CaNiRh2C [P4/mmm] by r²SCAN -> mean Bader charge (Ca) 1.29 e, mean Bader charge (Ni) 0.14 e, mean Bader charge (Rh) -0.26 e, mean Bader charge (C) -0.92 e
62.3ZnO–19.8In2O3–18SiO2 glass (mol%) by r2SCAN+rVV10 (remark: a learned potential made the glass) -> Cahill-Pohl minimum thermal conductivity at 300 K 0.93 W/(m K), Cahill-Pohl minimum thermal conductivity at high temperature 1.0 W/(m K), longitudinal speed of sound 5.08 km/s, transverse speed of sound 2.51 km/s
P-3m1 MgBe2N2(10-11) on Fm-3m NiO(100) by r2SCAN+rVV10 -> work of separation 2.14 J/m², shortest distance across 1.69 Å, interface dipole -0.188 eV
tetragonal MnRuZn2 [No. 139] by r²SCAN -> volume 13.7 Å³/atom
SrHgAs [P-6m2], on the lattice of SrAuAs by TM -> density of states within about 0.2 eV of the Fermi level 0.532 states/eV per atom, mean Fermi velocity 5.451 10⁵ m/s
CsSrTlCl6 [P312] by GGA-PBEsol -> energy of formation -1.65 eV/atom
Sc2InAlN4 [P2/m] by GW (G0W0 from r2SCAN) -> computed band gap 2.57 eV
monoclinic CsPd2F5 [No. 12], neutral fluorine self-interstitial, pure-element reservoirs, 32-atom supercell by r²SCAN (remark: doubtful: the cells may differ in a second way, such as a distortion that only some of them made, so their differences needn't come from the stated change) -> defect formation energy -1.43 eV
trigonal PbSi6C [No. 156] by r²SCAN -> volume 19.3 Å³/atom
monoclinic Cs2H6TeO6Cl2 [No. 14] by r²SCAN -> energy above hull 0.0 meV/atom, cohesive energy 3.52 eV/atom, density 3.55 g/cm³, formation energy with spin-orbit coupling -1.321 eV/atom
trigonal InSiO3 [No. 162], chlorine dopant on an oxygen site, optimal growth conditions for forming the defect by r2SCAN with HSE06 band edges -> formation energy with Fermi level at valence band top (charge -1) 6.64 eV
monoclinic Li3FeIn2O6 [No. 12] by r2SCAN+U -> mean electron mass 5.60 m_e
monoclinic NaCaSiO3(OH) [No. 4], aluminum dopant on a silicon site by r2SCAN with HSE06 band edges (remark: further charges may be stable) -> transition level above valence band (0/-1) 1.95 eV, transition level below conduction band (0/-1) 4.35 eV
monoclinic YGaGe [No. 9] by r²SCAN -> wavelength (dip in reflectance) 420 nm, reflectance (dip in reflectance) 46 %
tetragonal MnPtAuZn [No. 119] by r²SCAN -> electrons per atom (filled shells, Zn 3d) 10, band centre from the Fermi level (filled shells, Zn 3d) -7.72 eV
monoclinic NaHgMnCl6 [No. 15] by r2SCAN+U+rVV10 -> energy above hull 25 meV/atom, density 3.73 g/cm³, formation energy with spin-orbit coupling -1.250 eV/atom